crystal	space group	functional	remark	result
1T-SnSe2	P-3m1	r2SCAN+D3(BJ)	-	cell volume 78.87 Å³; number of formula units Z 1
SrCuGaN (strontium copper gallium nitride)	P4/nmm	PBEsol	-	unit cell volume 133.9 Å³; number of atoms in the cell 8
Zn4S3O	Cm	PBEsol	-	volume of the unit cell 275.4 Å³; number of formula units Z 2; volume per atom 17.21 Å³
Ca₄MgCdPd₄ intermetallic	C2/m	PBEsol	-	conventional cell volume 440.4 Å³; number of formula units Z 2; volume per atom 22.02 Å³
Mg₇V intermetallic	I4/mmm	PBE	-	cell volume V (16 atoms) 343.7 Å³
AgCNS	C2/c	PET-MAD-S 1.6+D3(BJ) (machine-learned potential)	-	volume of the conventional unit cell (Z = 8) 562.3 Å³
NbSi5Mo2Ru4	I4/mmm	PBEsol	-	volume of the conventional unit cell (24 atoms) 319.5 Å³; volume per atom 13.31 Å³
MgCdZn2O4	Amm2	PBE	-	unit-cell volume 224.4 Å³; number of formula units Z 2
C6H3F3	C2/c	r2SCAN+rVV10	-	unit cell volume 503.0 Å³; number of formula units Z 4; volume per atom 10.48 Å³
TaNbPdS6	Cm	rVV10	-	unit cell volume 360.0 Å³; number of atoms in the cell 18; volume per atom 20.00 Å³
CuGa3P2S2	P-4m2	SOGGA11	-	unit-cell volume 157.2 Å³; number of formula units Z 1
AgUVO₆ (silver uranium vanadium oxide)	P2₁/c	r²SCAN	-	cell volume 525.2 Å³; number of atoms in the cell 36; volume per atom 14.59 Å³
Ta₂ZnAl intermetallic	Amm2	SevenNet-0 (machine-learned potential)	doubtful: it relaxed to a cell whose proportions differ from the given one's by over 8%	cell volume 131.9 Å³; number of atoms in the cell 8
CsClF6	R-3m	PET-MAD-S 1.6 (machine-learned potential)	-	cell volume (hexagonal axes, 24 atoms) 420.0 Å³; volume per atom 17.50 Å³
Ti₆GaSb (titanium gallium antimonide)	Pm3̄	r²SCAN	-	cell volume V (8 atoms) 136.3 Å³
Ti₃C₂ (titanium carbide)	Immm	PBEsol	-	volume of the conventional unit cell 118.5 Å³; number of atoms in the cell 10
Mg2CrAu	P21/m	r²SCAN	-	cell volume (Z = 20) 1434 Å³; volume per atom 17.93 Å³
GST225	Cm	PBE	-	conventional cell volume 580.5 Å³; number of formula units Z 2
Se1 Sn6 Te5	C2/m	PBEsol	-	unit cell volume (Z = 2) 726.4 Å³
ScAlP₂ (scandium aluminum phosphide)	P3m1	PBE	-	unit cell volume (Z = 1) 94.06 Å³
filled β-Mn-type Mo₃Pt₂N	-	r²SCAN	-	volume of the unit cell 321.8 Å³; number of formula units Z 4
GaAlSb2	R3m	PBEsol	-	cell volume V (hexagonal axes) 347.8 Å³; number of formula units Z 3
Ti₂V₃Mo intermetallic	R3̄m	optB88-vdW	-	unit cell volume (hexagonal axes) 274.9 Å³; number of atoms in the cell 18
double perovskite Ba2ScNbO6	Fm-3m	PET-OMat-S (machine-learned potential)	-	unit cell volume (Z = 4) 578.6 Å³